Within r2SCAN meta-GGA, Mg₂BN₂H (Imm2, No. 44) is found to have a bulk elastic modulus of 68 GPa.

Na₄H₃F (Pm3̄m, No. 221) was studied in PET-OMAD-S (machine-learned potential), where its bulk elastic modulus equals 29 GPa.

Within r2SCAN meta-GGA, LaO(O₂) (Cmcm, No. 63) is found to have a bulk elastic modulus of 98 GPa.

Ba₃SrN₂Br₂ (Pm, No. 6) was studied in DFT (PBEsol), where its bulk elastic modulus equals 44 GPa.